* Mg-Ti-Rh-Zn compound MgTiRh4Zn2 [P4/mmm]: DFT-r2SCAN vibrational free energy (50 K) 34 meV/atom, vibrational free energy (100 K) 32 meV/atom, vibrational free energy (200 K) 15 meV/atom, vibrational free energy (298 K) -11 meV/atom, vibrational free energy (600 K) -135 meV/atom, vibrational free energy (1000 K) -359 meV/atom
* scandium molybdenum oxide (Sc6MoO12) [R-3]: DFT-r2SCAN vibrational free energy (50 K) 69 meV/atom, vibrational free energy (100 K) 68 meV/atom, vibrational free energy (200 K) 61 meV/atom, vibrational free energy (298 K) 47 meV/atom, vibrational free energy (600 K) -31 meV/atom, vibrational free energy (1000 K) -191 meV/atom
* cubic Cs2SnBr6: r2SCAN+rVV10 vibrational free energy (50 K) 15 meV/atom, vibrational free energy (100 K) 6 meV/atom, vibrational free energy (200 K) -27 meV/atom, vibrational free energy (298 K) -73 meV/atom, vibrational free energy (600 K) -256 meV/atom, vibrational free energy (1000 K) -560 meV/atom
* Sr2TeF2 [I4/mmm]: DFT-r2SCAN vibrational free energy (50 K) 30 meV/atom, vibrational free energy (100 K) 26 meV/atom, vibrational free energy (200 K) 6 meV/atom, vibrational free energy (298 K) -25 meV/atom, vibrational free energy (600 K) -163 meV/atom, vibrational free energy (1000 K) -405 meV/atom
* SrP2O6 [P21/c]: DFT-r2SCAN vibrational free energy (50 K) 93 meV/atom, vibrational free energy (100 K) 91 meV/atom, vibrational free energy (200 K) 82 meV/atom, vibrational free energy (298 K) 67 meV/atom, vibrational free energy (600 K) -12 meV/atom, vibrational free energy (1000 K) -167 meV/atom
* ZnIn2SeS3 [P1]: r2SCAN+rVV10 vibrational free energy (50 K) 34 meV/atom, vibrational free energy (100 K) 29 meV/atom, vibrational free energy (200 K) 10 meV/atom, vibrational free energy (298 K) -20 meV/atom, vibrational free energy (600 K) -154 meV/atom, vibrational free energy (1000 K) -390 meV/atom
* layered perovskite KLaTiO4: DFT-r2SCAN vibrational free energy (50 K) 57 meV/atom, vibrational free energy (100 K) 55 meV/atom, vibrational free energy (200 K) 44 meV/atom, vibrational free energy (298 K) 24 meV/atom, vibrational free energy (600 K) -74 meV/atom, vibrational free energy (1000 K) -261 meV/atom
* Sc2(SeO3)3 [P6_3/m]: DFT-r2SCAN vibrational free energy (50 K) 68 meV/atom, vibrational free energy (100 K) 66 meV/atom, vibrational free energy (200 K) 54 meV/atom, vibrational free energy (298 K) 36 meV/atom, vibrational free energy (600 K) -57 meV/atom, vibrational free energy (1000 K) -235 meV/atom
* Cs2Ge2S5 [C2/c]: r2SCAN+rVV10 vibrational free energy (50 K) 33 meV/atom, vibrational free energy (100 K) 27 meV/atom, vibrational free energy (200 K) 4 meV/atom, vibrational free energy (298 K) -30 meV/atom, vibrational free energy (600 K) -175 meV/atom, vibrational free energy (1000 K) -425 meV/atom
* Na3SbSe3 [P2_13]: r2SCAN+rVV10 vibrational free energy (50 K) 22 meV/atom, vibrational free energy (100 K) 16 meV/atom, vibrational free energy (200 K) -10 meV/atom, vibrational free energy (298 K) -48 meV/atom, vibrational free energy (600 K) -207 meV/atom, vibrational free energy (1000 K) -478 meV/atom
* BaLa4Cu4FeO13 [P4/m]: r2SCAN+U vibrational free energy (50 K) 51 meV/atom, vibrational free energy (100 K) 49 meV/atom, vibrational free energy (200 K) 37 meV/atom, vibrational free energy (298 K) 16 meV/atom, vibrational free energy (600 K) -88 meV/atom, vibrational free energy (1000 K) -282 meV/atom
* magnesium cadmium sulfide (MgCdS2) [I4_1/amd]: DFT-r2SCAN vibrational free energy (50 K) 33 meV/atom, vibrational free energy (100 K) 30 meV/atom, vibrational free energy (200 K) 12 meV/atom, vibrational free energy (298 K) -16 meV/atom, vibrational free energy (600 K) -145 meV/atom, vibrational free energy (1000 K) -375 meV/atom
* lithium palladium oxide (Li2PdO2) [Immm]: DFT-r2SCAN vibrational free energy (50 K) 70 meV/atom, vibrational free energy (100 K) 69 meV/atom, vibrational free energy (200 K) 62 meV/atom, vibrational free energy (298 K) 48 meV/atom, vibrational free energy (600 K) -30 meV/atom, vibrational free energy (1000 K) -188 meV/atom
* ScGe [Cmcm]: DFT-r2SCAN vibrational free energy (50 K) 34 meV/atom, vibrational free energy (100 K) 32 meV/atom, vibrational free energy (200 K) 16 meV/atom, vibrational free energy (298 K) -10 meV/atom, vibrational free energy (600 K) -132 meV/atom, vibrational free energy (1000 K) -354 meV/atom